First-principles data

compound, symmetry, case, method, result
PdNiCsF5, #74, -, r2SCAN+U, bulk over shear modulus 2.97; longitudinal sound speed 3.74 km/s; transverse sound speed 1.81 km/s; mean sound speed 2.03 km/s; Debye temperature 239 K; minimum lattice thermal conductivity 0.64 W/(m K)
W2Ni2Cu3CaO12, #201, -, "r2SCAN+U, by a search for non-collinear orders", net moment with spins free to turn 0.00 μB per formula unit
YGaO3, C2/c, holes, r2SCAN + spin-orbit coupling, highest power factor over relaxation time (300 K) 8.0 ×10¹⁰ W/(m K² s); highest power factor over relaxation time (600 K) 15 ×10¹⁰ W/(m K² s); highest power factor over relaxation time (900 K) 17 ×10¹⁰ W/(m K² s)
PtSb2P6O22, #148, -, HSE06, calculated band gap 2.54 eV
CeCaRbCl6, #163, -, HSE06, calculated band gap 4.85 eV
Co2Zr8C, #12, -, r2SCAN, colour CIELAB (L*) 78; colour CIELAB (a*) 0.00; colour CIELAB (b*) 2; colour CIELAB (C*) 2
ScPtP, P21/m, -, r2SCAN, mean Bader basin volume (Sc) 10.2 Å³; mean Bader basin volume (Pt) 19.8 Å³; mean Bader basin volume (P) 17.2 Å³
CuH2C10O4F12, P-1, -, r2SCAN+rVV10, energy above hull 209 meV/atom; cohesive energy 4.92 eV/atom; density 2.45 g/cm³
tri-α-PbO2-type zinc tantalate(010) surface, -, "top layer 2 O, then Ta", r2SCAN, calculated gap at face 3.11 eV
InAg2LaO4, #164, -, PBEsol, elastic constant C33 234.8 GPa; elastic constant C44 8.32 GPa; Poisson's ratio (Hill average) 0.406
Cs2InV2F7, I4/mmm, -, r2SCAN+U, nearest neighbours (V–F) 2.08 Å; nearest neighbours (In–F) 2.98 Å; nearest neighbours (Cs–F) 3.00 Å
monolayer PdSe2 stacked on monolayer ZrSeS, -, -, r2SCAN+rVV10, binding energy 13.9 meV/Å²; spacing 3.22 Å; interface dipole -0.103 eV
EuAg2SiSe4, I222, -, r2SCAN+rVV10, hole mass (along b) 35 m_e; hole mass (along a) 46 m_e
K2Pb(OH)6, R-3, Sb on Pb's site, DD-RSH-CAM, transition level above valence band (+1/-1) 4.81 eV; transition level below conduction band (+1/-1) 1.17 eV
HfSrTeO6, #163, -, r2SCAN, field gradient Vzz (Sr) -1.95 ×10²¹ V/m²; field gradient's asymmetry (Sr) 0.00; quadrupole coupling size (Sr) 14.4 MHz; highest NQR line (Sr) 2.40 MHz; field gradient Vzz (Hf) 19.3 ×10²¹ V/m²; field gradient's asymmetry (Hf) 0.00
PaCu2Tl2S4, #12, -, HSE06, calculated band gap 1.19 eV